DFT results

With r2SCAN meta-GGA, we obtain for Fe3NiB2 (space group Fmm2) an elastic constant (C44) of 135 GPa, an elastic constant (C55) of 156 GPa and an elastic constant (C66) of 139 GPa.

With r²SCAN with HSE06 band edges, we obtain for a Lu3Y gate on amorphous HfO2 (remark: a learned potential made the glass; doubtful) a hole barrier of 4.492 eV.

Calculations on CaScZnGa (space group F-43m) with r2SCAN meta-GGA yield an electrons per atom (filled shells, Sc 3d) of 1.9, a band centre from the Fermi level (filled shells, Sc 3d) of -1.62 eV, an electrons per atom (filled shells, Zn 3d) of 10, a band centre from the Fermi level (filled shells, Zn 3d) of -7.43 eV, an electrons per atom (filled shells, Ga 4s) of 1.5 and a band centre from the Fermi level (filled shells, Ga 4s) of -6.22 eV.

With HSE06 + spin-orbit coupling, we obtain for electrons in Zn3TeS2 (space group Cc) a Seebeck coefficient at 300 K (doping 1e+18 per cm³) of -269 μV/K, a Seebeck coefficient at 300 K (doping 1e+19 per cm³) of -103 μV/K and a Seebeck coefficient at 300 K (doping 1e+20 per cm³) of -27 μV/K.

With HSE06 hybrid DFT, we obtain for PbP2O6 (space group P21/c) a theoretical band gap of 5.90 eV.

With r2SCAN meta-GGA, we obtain for Sc2Pt4GeSi (space group Amm2) a states at the Fermi level of 0.27 per eV per atom.

With DFT (PBEsol), we obtain for Ni3Ge2 (space group R-3m) a density of states within about 0.2 eV of the Fermi level of 0.582 states/eV per atom, a shear modulus (Hill average) of 74.29 GPa, a Young's modulus (Hill average) of 193.8 GPa, an elastic constant C11 of 288.5 GPa, an elastic constant C12 of 137.4 GPa and an elastic constant C13 of 95.04 GPa.

With r2SCAN meta-GGA, we obtain for K3LuB24 (space group Amm2) a wavelength (dip in reflectance) of 730 nm and a reflectance (dip in reflectance) of 7 %.

Calculations on CrB-type HfNi with PET-OMat-S (machine-learned potential) yield a volume of 16.2 Å³ per atom.

Calculations on FrPtSb (space group P21/c) with r²SCAN+rVV10 yield a states at the Fermi level of 0.25 per eV per atom.

With r²SCAN + spin-orbit coupling, we obtain for CuHg2AlS4 (space group I-4) (remark: The undoped crystal's own electrons and holes change the coefficient by 10 μV/K or more up to 10¹⁹ per cm³ at 600 K and up to 10²⁰ at 900 K, and the second set's often at heavier doping and lower temperature too. Those values, of which some even have their sign reversed, hang on the gap, and on giving electrons and holes the same relaxation time. r2SCAN usually makes a gap too narrow. HSE06 gives these bands a gap of 1.33 eV) a undoped Seebeck coefficient (a, 300 K) of -668 μV/K, a undoped Seebeck coefficient (a, 600 K) of -321 μV/K, a undoped Seebeck coefficient (a, 900 K) of -215 μV/K, a undoped Seebeck coefficient (c, 300 K) of -658 μV/K, a undoped Seebeck coefficient (c, 600 K) of -310 μV/K and a undoped Seebeck coefficient (c, 900 K) of -209 μV/K.

Calculations on a Ba6Mg23Si(111) slab (space group Fm-3m) with r2SCAN meta-GGA yield a surface energy of 0.60 J/m².

Calculations on La4BiNTe (space group Cmcm) with r²SCAN+rVV10 yield a theoretical band gap of 0.00 eV.

With r²SCAN+U+rVV10, we obtain for Cs2WCl2F4 (space group C2/m) a theoretical band gap of 2.70 eV.

With r²SCAN+rVV10, we obtain for C14H14B2CuN2O8S4 (space group P-1) an electron density of states mass of 14 m_e, an effective density of conduction states at 300 K of 1.3e+21 per cm³, a distance to the next conduction band of its spin of 0.19 eV, a distance to the conduction bottom of the other spin of 0.18 eV, a hole density of states mass of 11 m_e and an effective density of valence states at 300 K of 8.8e+20 per cm³.

With PET-MAD-S 1.6 (machine-learned potential), we obtain for the (100) surface of Sc5Sb4S (space group I4/mmm) (6.0 Å film) a surface energy of 1.16 J/m².